Task: estimate the DFT-HSE06 result for Sr at the Cs position in LiCsCN2 (P2/c).
Answer: (1+/0) CTL above the VBM 3.18 eV, (1+/0) CTL below the CBM 0.84 eV, (0/1-) CTL above the VBM 3.54 eV and (0/1-) CTL below the CBM 0.48 eV

Q: What does DFT-r2SCAN give for calcium indium nitride (Ca3InN3) (Cmcm) (at 600 kelvin)?
A: The lattice contribution to the thermal conductivity along a within one grain of size 100 nm is 2.1 W/mK, the grain-interior phonon thermal conductivity parallel to b at 100 nm grain size is 1.8 W/mK and the phonon thermal conductivity in the c direction inside one 100 nm grain is 2.2 W/mK.

Q: What does PBEsol + spin-orbit coupling give for scandium iridium zinc germanide (Sc3IrZn3Ge2) (P-62m)?
A: The electrical resistivity along the a axis at 300 K is 48 uOhm cm and the c-axis resistivity at 300 K is 58 uOhm cm.

Q: What does DFT-r2SCAN give for lanthanum manganese phosphide (LaMn2P2) (I4/mmm)?
A: The V/N is 19 Å³ per atom.

Task: estimate the r2SCAN+U result for potassium cerium indium bromide (KCeIn2Br6) (R3).
Answer: VB1–VB2 splitting in the spin channel of the VBM 0.24 eV and absolute energy difference between the majority- and minority-spin VBMs 0.24 eV

Q: What does DFT-r2SCAN give for lanthanum nickel rhodium silicide (La2NiRh2Si3) (Amm2)?
A: The g(EF) is 0.45 per eV per atom.

Task: estimate the EAM (force field) result for PtPd2Au intermetallic (P4/mmm).
Answer: bulk modulus 205 GPa

Task: estimate the DFT-HSE06 result for BaPdH4 (Cmcm).
Answer: computed band gap 0.0 eV